DFT results

crystal	method	remark	result	experiment
KNbO$_{3}$/LaSc$_{0.5}$Ga$_{0.5}$O$_{3}$ heterojunction, pseudomorphic on SrTiO$_{3}$(001)	a dielectric-dependent hybrid+SOC	this method failed a lab check: barrier for electrons	E$_{c}$(LaSc0.5Ga0.5O3) - E$_{c}$(KNbO3) 3.745 eV	-
LaGaO$_{3}$/NaNbO$_{3}$ heterojunction, pseudomorphic on LaGaO$_{3}$(001)	a dielectric-dependent hybrid+SOC	this method failed a lab check: barrier for electrons	E$_{c}$(NaNbO$_{3}$) - E$_{c}$(LaGaO$_{3}$) -2.322 eV	-
AlP/GaP heterojunction, pseudomorphic on GaAs$_{0.875}$P$_{0.125}$(110)	HSE06+SOC	-	E$_{c}$(GaP) - E$_{c}$(AlP) 0.358 eV; E$_{v}$(AlP) - E$_{v}$(GaP) -0.573 eV; calculated band gap E$_{g}$ of AlP 2.07 eV; calculated band gap E$_{g}$ of GaP 1.86 eV	the interface of AlP with GaP (zincblende): valence band offset 0.55 eV (GaP's edge is the higher)
GaAs/In0.75Ga0.25As0.4375P0.5625 on GaAs(001)	HSE06+SOC	-	E$_{c}$(In$_{0.75}$Ga$_{0.25}$As$_{0.4375}$P$_{0.5625}$) - E$_{c}$(GaAs) -0.276 eV; E$_{v}$(GaAs) - E$_{v}$(In$_{0.75}$Ga$_{0.25}$As$_{0.4375}$P$_{0.5625}$) 0.0530 eV; calculated band gap E$_{g}$ of GaAs 1.30 eV; calculated band gap E$_{g}$ of In$_{0.75}$Ga$_{0.25}$As$_{0.4375}$P$_{0.5625}$ 1.08 eV	-